Simulation summary

Crystal, Space group, Functional, States at the Fermi level [per eV per atom]
Hf2TiInN, P4/mmm, r²SCAN, 0.32
EuZnGe, P63/mmc, r²SCAN, 0.52
Ca2YMgSe4, P2/m, r²SCAN, 0.26
La2Cu4GaAl, P-3m1, r²SCAN, 0.69
Sc4PdC2, Cmcm, r²SCAN, 0.64
Sc3Mg2Zr, P4/mmm, r²SCAN, 0.82
La2Mg4FeRh, Amm2, r²SCAN, 0.58
BaCa2Al, P4mm, r²SCAN, 0.64
HfZr3As4, P3m1, r²SCAN, 0.33
LaCuAg, C2/m, r²SCAN, 0.63
HfTa2Ru3, P4/mmm, r²SCAN, 0.81
CoPd2Al3, P4/mmm, r²SCAN, 0.33